Calculated properties

## ZnBe₄S₅ (I4̄)
HSE06 hybrid DFT results
unit cell volume (Z = 2): 305.8 Å³

## WGeSi (I4mm)
DFT-LDA results
unit cell volume: 83.31 Å³
number of atoms in the cell: 6

## HgTiO₂ (Pmmn)
r²SCAN+rVV10 results
unit cell volume (Z = 2): 127.4 Å³

## Sc4Hf3Zr3Co4 (P-1)
r2SCAN meta-GGA results
unit cell volume: 270.4 Å³
number of atoms in the cell: 14
volume per atom: 19.32 Å³

## TiNi5 (C2/m)
r2SCAN meta-GGA results
unit cell volume (Z = 2): 133.0 Å³
volume per atom: 11.08 Å³

## Li₂PtI₆ (R3̄)
optB86b-vdW results
unit cell volume (hexagonal axes): 848.6 Å³
number of formula units Z: 3

## InTaF₆ (R3̄)
GGA-PBEsol results
remark: doubtful
unit cell volume (hexagonal axes): 534.9 Å³
number of formula units Z: 3

## SnBiSbTe4 (R3m)
DFT-LDA results
unit cell volume (hexagonal axes): 660.7 Å³
number of atoms in the cell: 21
volume per atom: 31.46 Å³

## Co₅Al₄Sn (P4/mmm)
PET-OMat-S (machine-learned potential) results
unit cell volume (10 atoms): 123.8 Å³

## MoPd (Pm3̄m)
PET-OMAD-S (machine-learned potential) results
unit cell volume: 30.38 Å³
number of formula units Z: 1
volume per atom: 15.19 Å³

## Na₃CaTa₄N₈ (R3̄m)
GGA-PBEsol results
unit cell volume (hexagonal axes, 48 atoms): 562.8 Å³

## YNiGe₂ (Immm)
r2SCAN meta-GGA results
unit cell volume (Z = 8): 560.0 Å³

## Na₂YAsO₄ (P2/m)
r2SCAN meta-GGA results
unit cell volume: 103.1 Å³
number of atoms in the cell: 8

## Ga₂BN₂P (Imm2)
PET-OMat-S (machine-learned potential) results
unit cell volume (Z = 2): 142.4 Å³

## CaMgInZn₃ (I4/mmm)
rMS-RPBEl results
unit cell volume (24 atoms): 501.1 Å³

## MgPSe2Br (C2/m)
r2SCAN meta-GGA results
unit cell volume (Z = 4): 507.1 Å³

## Nb₂VCN₂ (I4/mmm)
GGA-PBEsol results
unit cell volume (Z = 2): 121.3 Å³

## Al16P8I13Br11 (P1)
r2SCAN meta-GGA results
unit cell volume: 1505 Å³
number of formula units Z: 1

## SrHfO3 (Pnma)
PET-MAD-S 1.6+D3(BJ) (machine-learned potential) results
unit cell volume (Z = 4): 270.6 Å³
volume per atom: 13.53 Å³

## MnGa2O4 (P4122)
r²SCAN+U results
unit cell volume: 298.2 Å³
number of atoms in the cell: 28

## Ti4Ta3C4N3 (R-3m)
r2SCAN meta-GGA results
unit cell volume (hexagonal axes): 433.0 Å³
number of atoms in the cell: 42

## ordered Ba₅As₀.₅P₂.₅ (Amm2)
r2SCAN meta-GGA results
unit cell volume: 1158 Å³
number of atoms in the cell: 32

## CsSrLaF₆ (P6̄)
PBE0 results
unit cell volume: 150.9 Å³
number of atoms in the cell: 9

## Ac₃AlTe₆ (Cmc2₁)
r2SCAN meta-GGA results
unit cell volume: 1585 Å³
number of formula units Z: 4
volume per atom: 39.62 Å³